Calculated properties

- LaNiO6At [P312, no. 149], neutral O self-interstitial, supercell size: 27 atoms: r2SCAN+rVV10 (remark: doubtful: the cell isn't fully relaxed) calculated E_LUMO − E_HOMO 0.042 eV
- InGa4N5 [Cm], neutral Ga vacancy (site 1 of 4), 30-atom cell: CAM-B3LYP calculated E_LUMO − E_HOMO 2.798 eV, M_tot per cell 3 Bohr magnetons, maximum atom-resolved spin moment 0.671 Bohr magnetons
- ordered Mg0.25Zn0.75S0.75Te0.25 [Pm, no. 6], Li dopant on a Zn site (site 3 of 3), 16.7% Li-doped: B3PW91 calculated E_LUMO − E_HOMO 0.000 eV
- HgZn5Te6 [R3, no. 146], Sb dopant on a Te site (site 2 of 4), sublattice concentration 1/12: DFT-HSE06 calculated E_LUMO − E_HOMO 0.000 eV
- In8N3P2As3 [Pm, no. 6]: DFT (LDA) calculated E_LUMO − E_HOMO 0.000 eV
- chalcopyrite copper indium sulfide, Te dopant on an In site, sublattice concentration 1/8: DFT-PBEsol calculated E_LUMO − E_HOMO 0.000 eV
- Sb3Te2S [P-3m1, no. 164]: rVV10 calculated E_LUMO − E_HOMO 0.000 eV
- Ba2LaRuO6 [R-3, no. 148], Sn dopant on a Ru site, sublattice concentration 1/4: DFT-PBEsol (remark: not the ground state) calculated E_LUMO − E_HOMO 0.000 eV
- BaTb2PdO5 [P4/mbm, no. 127]: B3LYP calculated E_LUMO − E_HOMO 4.116 eV, maximum atom-resolved spin moment 5.869 Bohr magnetons
- VNbO4 [P2/c, no. 13]: r2SCAN+rVV10 calculated E_LUMO − E_HOMO 0.315 eV
- Tl2ReBr6 [C2/m], Se substituting for Br (site 1 of 2), 1 in 24: DFT-HSE06 (remark: not the ground state) calculated E_LUMO − E_HOMO 1.130 eV, M_tot per cell 11 Bohr magnetons, maximum atom-resolved spin moment 2.211 Bohr magnetons
- rutile titanium dioxide [P42/mnm, no. 136], Rh dopant on a Ti site, sublattice concentration 1/16: DFT-HSE06 calculated E_LUMO − E_HOMO 1.525 eV, M_tot per cell 1 Bohr magnetons, maximum atom-resolved spin moment 0.606 Bohr magnetons